YBiIrO6 in P-31c, No. 163
functional: r²SCAN
shear modulus: 55.6 GPa
Young's modulus: 144 GPa
Poisson ratio: 0.30
density: 7.78 g/cm³
hydrostatic bulk modulus: 108 GPa
universal anisotropy index: 0.87

Hf2NbPd in P4/mmm, No. 123
functional: r²SCAN
shear modulus: 40.3 GPa
Young's modulus: 111 GPa
Poisson ratio: 0.37
density: 12.3 g/cm³
hydrostatic bulk modulus: 147 GPa
universal anisotropy index: 3.6

Cr3Ti2WO16 in P-1, No. 2
functional: r2SCAN+rVV10
shear modulus: 34 GPa
Young's modulus: 78 GPa

TiNb2Mo in Immm, No. 71
functional: r²SCAN
shear modulus: 50.3 GPa
Young's modulus: 138 GPa
Poisson ratio: 0.37
density: 8.02 g/cm³
hydrostatic bulk modulus: 172 GPa
universal anisotropy index: 1.7

UV2O6 in P-31m, No. 162
functional: r2SCAN+U
shear modulus: 77.3 GPa
Young's modulus: 207 GPa
Poisson ratio: 0.34
density: 7.04 g/cm³
hydrostatic bulk modulus: 213 GPa
universal anisotropy index: 0.35

Sr2NiBON in P4/nmm, No. 129
functional: r2SCAN+rVV10
shear modulus: 66 GPa
Young's modulus: 166 GPa

ErMoO4Br in P-1, No. 2
functional: r²SCAN
shear modulus: 27.2 GPa
Young's modulus: 70.4 GPa
Poisson ratio: 0.29
density: 5.55 g/cm³
hydrostatic bulk modulus: 56.3 GPa
universal anisotropy index: 1.4

DyMnB4 in Pbam, No. 55
functional: r²SCAN
shear modulus: 196 GPa
Young's modulus: 439 GPa
Poisson ratio: 0.12
density: 7.46 g/cm³
hydrostatic bulk modulus: 191 GPa
universal anisotropy index: 0.15

CaInBr3 in Cmcm, No. 63
functional: r2SCAN+rVV10
shear modulus: 10.2 GPa
Young's modulus: 26.8 GPa
Poisson ratio: 0.31
density: 4.13 g/cm³
hydrostatic bulk modulus: 23.1 GPa
universal anisotropy index: 0.66

LaGa3(BO3)4 in R32
functional: r²SCAN
shear modulus: 63.1 GPa
Young's modulus: 170 GPa
Poisson ratio: 0.35
density: 4.89 g/cm³
hydrostatic bulk modulus: 178 GPa
universal anisotropy index: 0.69

Hf3NbIn2 in Cmmm, No. 65
functional: r²SCAN
shear modulus: 51.6 GPa
Young's modulus: 135 GPa
Poisson ratio: 0.31
density: 11.4 g/cm³
hydrostatic bulk modulus: 119 GPa
universal anisotropy index: 1.3

WPt2Ag in P4/mmm
functional: r²SCAN
shear modulus: 89.9 GPa
Young's modulus: 236 GPa
Poisson ratio: 0.31
density: 18 g/cm³
hydrostatic bulk modulus: 210 GPa
universal anisotropy index: 0.37

ordered Cd0.25Zn0.75S in Pmn21, No. 31
functional: r2SCAN+rVV10
shear modulus: 28 GPa
Young's modulus: 76 GPa

CsSbClF3 in I-42m, No. 121
functional: r²SCAN
shear modulus: 7.8 GPa
Young's modulus: 20.0 GPa
Poisson ratio: 0.29
density: 4.02 g/cm³
hydrostatic bulk modulus: 15.6 GPa
universal anisotropy index: 0.46
measured: density = 3.98 g/cm³ (single crystal)

SrCa3Ti3VN8 in P21/m, No. 11
functional: r²SCAN
shear modulus: 47 GPa
Young's modulus: 126 GPa

Cs2Au in Pbcn
functional: r²SCAN
shear modulus: 2 GPa
Young's modulus: 6 GPa

Pb6S5 in C2/m, No. 12
functional: r2SCAN+rVV10
shear modulus: 19 GPa
Young's modulus: 51 GPa

BaNbO(IO3)5 in Cc, No. 9
functional: r²SCAN
shear modulus: 17.6 GPa
Young's modulus: 44.6 GPa
Poisson ratio: 0.27
density: 5.12 g/cm³
hydrostatic bulk modulus: 32.0 GPa
universal anisotropy index: 0.42

Nb7P4 in C2/m, No. 12
functional: r²SCAN
shear modulus: 112 GPa
Young's modulus: 285 GPa
Poisson ratio: 0.27
density: 7.41 g/cm³
hydrostatic bulk modulus: 211 GPa
universal anisotropy index: 0.10

SrAl4O7 in Pmn21
functional: r²SCAN
shear modulus: 34.4 GPa
Young's modulus: 81.6 GPa
Poisson ratio: 0.19
density: 3.20 g/cm³
hydrostatic bulk modulus: 43.4 GPa
universal anisotropy index: 0.41
measured: SrAl4O7 (β, orthorhombic, Cmme): density = 4.84 g/cm³ (single crystal, X-ray density, phase prepared at high pressure)

La2MnNi3Ge4 in P-4m2, No. 115
functional: r²SCAN
shear modulus: 55.6 GPa
Young's modulus: 142 GPa
Poisson ratio: 0.28
density: 7.50 g/cm³
hydrostatic bulk modulus: 108 GPa
universal anisotropy index: 0.40

VO2F in Cc, No. 9
functional: r²SCAN
shear modulus: 42.5 GPa
Young's modulus: 85.9 GPa
Poisson ratio: 0.01
density: 3.47 g/cm³
hydrostatic bulk modulus: 23.7 GPa
universal anisotropy index: 2.0

PrNiSb in F-43m, No. 216
functional: r²SCAN
shear modulus: 45 GPa
Young's modulus: 115 GPa

CaYPt2 in Cmcm
functional: r²SCAN
shear modulus: 31 GPa
Young's modulus: 83 GPa

Cr2Te3 in P-31c, No. 163
functional: r²SCAN
shear modulus: 28.8 GPa
Young's modulus: 71.2 GPa
Poisson ratio: 0.23
density: 6.28 g/cm³
hydrostatic bulk modulus: 44.0 GPa
universal anisotropy index: 0.30
measured: density = 7 g/cm³

Sc15IrMo8O48 in Fmm2, No. 42
functional: r²SCAN
shear modulus: 89 GPa
Young's modulus: 232 GPa

MgH2 in P-3m1, No. 164
functional: r²SCAN
shear modulus: 13 GPa
Young's modulus: 33 GPa

BaPd4Ge12 in Im-3, No. 204
functional: GGA-PBEsol
shear modulus: 10 GPa
Young's modulus: 29 GPa

Sc3InS in Pnma, No. 62
functional: r²SCAN
shear modulus: 49 GPa

ScHfNb2N4 in P-3m1, No. 164
functional: r²SCAN
shear modulus: 162 GPa
Young's modulus: 408 GPa

LaIr3AuB in P6/mmm, No. 191
functional: r²SCAN
shear modulus: 74.5 GPa
Young's modulus: 199 GPa
Poisson ratio: 0.33
density: 15.5 g/cm³
hydrostatic bulk modulus: 201 GPa
universal anisotropy index: 0.13

C7H14O2Cl2 in P1, No. 1
functional: r2SCAN+rVV10
shear modulus: 6.2 GPa
Young's modulus: 16.4 GPa
Poisson ratio: 0.31
density: 1.43 g/cm³
hydrostatic bulk modulus: 11.5 GPa
universal anisotropy index: 6.4